Simulation summary

hexagonal LuBiCl3F3 [P-6, no. 174]; DFT-HSE06; volume of the unit cell: 143.4 Å³; number of atoms in the cell: 8
rhombohedral ordered Sn0.25Si0.75 [R-3m, no. 166]; SevenNet-0 (machine-learned potential); unit cell volume (hexagonal axes): 562.5 Å³; number of atoms in the cell: 24
hexagonal La3Ir2PtGa3 [P-62m, no. 189]; DFT-r2SCAN; volume of the unit cell (9 atoms): 189.6 Å³
orthorhombic Rb3IO4 [Imm2, no. 44]; DFT-r2SCAN; unit-cell volume: 348.5 Å³; number of formula units Z: 2; volume per atom: 21.78 Å³
tetragonal CoGa3 [P42/mnm, no. 136]; OFR2; unit cell volume (Z = 4): 242.1 Å³
hexagonal PbTa2S3 [P-6m2, no. 187]; r2SCAN+rVV10; conventional cell volume (Z = 1): 117.1 Å³
zinc-blende ZnS; DFT-PBE; cell volume V: 160.2 Å³; number of atoms in the cell: 8; volume per atom: 20.03 Å³
orthorhombic Ti3NbNi2 [Fmm2, no. 42]; PET-OMat-S (machine-learned potential); conventional cell volume: 359.7 Å³; number of formula units Z: 4
tetragonal AgZn2AlSe4 [I-42m, no. 121]; vdW-DF3-opt2; unit cell volume (Z = 2): 375.8 Å³; volume per atom: 23.49 Å³
tetragonal RbLaF4 [I41/amd, no. 141]; DFT-r2SCAN; conventional cell volume (24 atoms): 434.9 Å³; volume per atom: 18.12 Å³
rhombohedral Cd5Hg2Se7 [R3m, no. 160]; PET-OMat-S (machine-learned potential); volume of the conventional unit cell (hexagonal axes): 1267 Å³; number of atoms in the cell: 42
hexagonal Li3As (lithium arsenide) [P63/mmc, no. 194]; DFT-PBEsol; unit cell volume (Z = 2): 125.5 Å³
rhombohedral Ga2TeSe [R3m, no. 160]; optB86b-vdW; unit cell volume (hexagonal axes): 330.5 Å³; number of formula units Z: 3
tetragonal Mn3Al [I4/mmm, no. 139]; DFT-PBEsol; volume of the conventional unit cell: 95.89 Å³; number of atoms in the cell: 8
monoclinic In2AlGa3Sb2As4 [C2, no. 5]; DFT-PBEsol; unit cell volume: 636.7 Å³; number of atoms in the cell: 24
La2Ta2O7Br2 [C2/m]; DFT-r2SCAN; conventional cell volume: 885.0 Å³; number of atoms in the cell: 52
monoclinic ordered Zr0.5Ti0.5MoS4 [Cm, no. 8]; DFT (LDA); volume of the conventional unit cell: 422.1 Å³; number of atoms in the cell: 24
MgCu [R-3m]; DFT-r2SCAN; unit cell volume (hexagonal axes, Z = 9): 281.3 Å³; volume per atom: 15.63 Å³
Y3ScS6 [Cm]; HSE06+D3(BJ); conventional cell volume (Z = 2): 459.9 Å³; volume per atom: 22.99 Å³
monoclinic ZrV2N3 [C2/m, no. 12]; DFT-PBE; unit cell volume: 241.6 Å³; number of formula units Z: 4; volume per atom: 10.06 Å³
monoclinic Ge2C3 [C2/m, no. 12]; DFT-r2SCAN; cell volume (20 atoms): 217.4 Å³
hexagonal MoN (molybdenum mononitride) [P63mc, no. 186]; rVV10; unit cell volume (Z = 2): 48.61 Å³; volume per atom: 12.15 Å³
monoclinic Au2Ag3 [C2/m, no. 12]; EAM (force field); volume of the unit cell: 167.7 Å³; number of atoms in the cell: 10
tetragonal GeSiO4 [I-4, no. 82]; DFT-r2SCAN; cell volume V: 183.3 Å³; number of formula units Z: 2